First-principles data

formula & space group & case & lab value & theory & Curie temperature by the force theorem [K] \\
\hline
Co5NiPt2 & P4/mmm & transition: Curie & - & PBE force theorem, Monte Carlo & 1100 \\
MnCrO2 & C2/c & transition: Curie & - & PBE force theorem, Monte Carlo & 531 \\
cubic nickel hydride (Ni₈H) & Fm-3m & transition: Curie & - & PBE force theorem, Monte Carlo & 295 \\
hexagonal Co & P6₃/mmc & transition: Curie & Co (cubic, Fm-3m): Curie temperature 1120 °C, or 1393 K & LDA force theorem, Monte Carlo & 1165 \\